Calculated properties

BaPdGa [No. 57] | r2SCAN | ε_2 at 0.5 eV excluding the intraband (Drude) term: 41 | ε_2 at 0.75 eV excluding the intraband (Drude) term: 30 | ε_2 at 1 eV excluding the intraband (Drude) term: 26 | ε_2 at 1.25 eV excluding the intraband (Drude) term: 26 | ε_2 at 1.5 eV excluding the intraband (Drude) term: 26 | ε_2 at 2 eV excluding the intraband (Drude) term: 19
Sc2AlSi [Amm2] | r2SCAN | ε_2 at 3 eV excluding the intraband (Drude) term: 12 | ε_2 at 5 eV excluding the intraband (Drude) term: 11
In₈Ga₂Sn [No. 12] | r2SCAN | ε_2 at 0.5 eV excluding the intraband (Drude) term: 222 | ε_2 at 0.75 eV excluding the intraband (Drude) term: 127 | ε_2 at 1 eV excluding the intraband (Drude) term: 81 | ε_2 at 1.25 eV excluding the intraband (Drude) term: 51 | ε_2 at 1.5 eV excluding the intraband (Drude) term: 35 | ε_2 at 2 eV excluding the intraband (Drude) term: 17
LaRuPtGe₂ [No. 129] | r2SCAN | ε_2 at 3 eV excluding the intraband (Drude) term: 11 | ε_2 at 5 eV excluding the intraband (Drude) term: 9.2
Ca₂Ga₃Al₄Ge [No. 115] | r2SCAN | ε_2 at 0.5 eV excluding the intraband (Drude) term: 34 | ε_2 at 0.75 eV excluding the intraband (Drude) term: 18 | ε_2 at 1 eV excluding the intraband (Drude) term: 17 | ε_2 at 1.25 eV excluding the intraband (Drude) term: 18 | ε_2 at 1.5 eV excluding the intraband (Drude) term: 19 | ε_2 at 2 eV excluding the intraband (Drude) term: 29
Sc4NiPd [F-43m] | r2SCAN | ε_2 at 3 eV excluding the intraband (Drude) term: 10 | ε_2 at 5 eV excluding the intraband (Drude) term: 5.5
KV₂TeO₈ [No. 12] | r2SCAN | ε_2 at 3 eV excluding the intraband (Drude) term: 2.6 | ε_2 at 5 eV excluding the intraband (Drude) term: 4.4
Mg₃Ga₄Ge₂ [No. 189] | r2SCAN | ε_2 at 3 eV excluding the intraband (Drude) term: 23 | ε_2 at 5 eV excluding the intraband (Drude) term: 4.3
Ni5PdZn6 [Cmmm] | r2SCAN | ε_2 at 0.5 eV excluding the intraband (Drude) term: 16 | ε_2 at 0.75 eV excluding the intraband (Drude) term: 19 | ε_2 at 1 eV excluding the intraband (Drude) term: 22 | ε_2 at 1.25 eV excluding the intraband (Drude) term: 21 | ε_2 at 1.5 eV excluding the intraband (Drude) term: 19 | ε_2 at 2 eV excluding the intraband (Drude) term: 14
Zr₂Pd₂Au [No. 63] | r2SCAN | ε_2 at 3 eV excluding the intraband (Drude) term: 12 | ε_2 at 5 eV excluding the intraband (Drude) term: 12
Ba₂PdAg₃Sb₄ [No. 115] | r2SCAN+rVV10 | ε_2 at 0.5 eV excluding the intraband (Drude) term: 76 | ε_2 at 0.75 eV excluding the intraband (Drude) term: 41 | ε_2 at 1 eV excluding the intraband (Drude) term: 14 | ε_2 at 1.25 eV excluding the intraband (Drude) term: 6.3 | ε_2 at 1.5 eV excluding the intraband (Drude) term: 5.4 | ε_2 at 2 eV excluding the intraband (Drude) term: 6.2
Ti₃Mo₂In [No. 123] | r2SCAN | ε_2 at 0.5 eV excluding the intraband (Drude) term: 60 | ε_2 at 0.75 eV excluding the intraband (Drude) term: 35 | ε_2 at 1 eV excluding the intraband (Drude) term: 30 | ε_2 at 1.25 eV excluding the intraband (Drude) term: 27 | ε_2 at 1.5 eV excluding the intraband (Drude) term: 27 | ε_2 at 2 eV excluding the intraband (Drude) term: 23
Y3Pd2AuIn3 [P-62m] | r2SCAN | ε_2 at 0.5 eV excluding the intraband (Drude) term: 18 | ε_2 at 0.75 eV excluding the intraband (Drude) term: 15 | ε_2 at 1 eV excluding the intraband (Drude) term: 20 | ε_2 at 1.25 eV excluding the intraband (Drude) term: 35 | ε_2 at 1.5 eV excluding the intraband (Drude) term: 30 | ε_2 at 2 eV excluding the intraband (Drude) term: 22
CaRh₃O₄ [No. 223] | r2SCAN | ε_2 at 3 eV excluding the intraband (Drude) term: 7.5 | ε_2 at 5 eV excluding the intraband (Drude) term: 4.9
CoIn4 [Im-3m] | r2SCAN | ε_2 at 0.5 eV excluding the intraband (Drude) term: 32 | ε_2 at 0.75 eV excluding the intraband (Drude) term: 21 | ε_2 at 1 eV excluding the intraband (Drude) term: 18 | ε_2 at 1.25 eV excluding the intraband (Drude) term: 13 | ε_2 at 1.5 eV excluding the intraband (Drude) term: 16 | ε_2 at 2 eV excluding the intraband (Drude) term: 20
Mo₂CoB₂ [No. 71] | r2SCAN | ε_2 at 0.5 eV excluding the intraband (Drude) term: 59 | ε_2 at 0.75 eV excluding the intraband (Drude) term: 51 | ε_2 at 1 eV excluding the intraband (Drude) term: 42 | ε_2 at 1.25 eV excluding the intraband (Drude) term: 33 | ε_2 at 1.5 eV excluding the intraband (Drude) term: 34 | ε_2 at 2 eV excluding the intraband (Drude) term: 26